Calculated properties

formula, space group, method, result
MgCdSi2Sb4, I-4, PET-OMAD-S (machine-learned potential), cell volume V 476.2 Å³; number of formula units Z 2; volume per atom 29.77 Å³
monoclinic CaFeSi2O6, "C2/c, No. 15", HSE06+D3, cell volume V 442.0 Å³; number of atoms in the cell 40
orthorhombic Sc5In2O2, "Imma, No. 74", r2SCAN, cell volume V 688.0 Å³; number of atoms in the cell 36
rhombohedral Bi3Sb5, "R3m, No. 160", PET-OMat-S+D3(BJ) (machine-learned potential), cell volume V (hexagonal axes) 771.0 Å³; number of formula units Z 3
tetragonal SnGe7, "I-42m, No. 121", LDA, cell volume V 370.1 Å³; number of atoms in the cell 16
tetragonal Hf2Ge, "I4/mcm, No. 140", PET-OMat-S (machine-learned potential), cell volume V 233.2 Å³; number of formula units Z 4
cubic YRh2Sn, "Fm-3m, No. 225", r2SCAN, cell volume V (Z = 4) 289.1 Å³
tetragonal Ti3Pt2Si, "P4/mmm, No. 123", optB88-vdW, cell volume V (Z = 1) 91.23 Å³; volume per atom 15.21 Å³
trigonal IrSeCl, "P3m1, No. 156", r2SCAN+rVV10, cell volume V 63.15 Å³; number of atoms in the cell 3
tetragonal LuCdSn2, "P4/nmm, No. 129", PET-OMAD-S (machine-learned potential), cell volume V 187.2 Å³; number of formula units Z 2
rhombohedral GeSb2Te4, "R3m, No. 160", LDA, "cell volume V (hexagonal axes, Z = 3) 616.8 Å³"
rhombohedral Au4AgPdSn2, "R3m, No. 160", PBEsol, "cell volume V (hexagonal axes, 24 atoms) 433.1 Å³"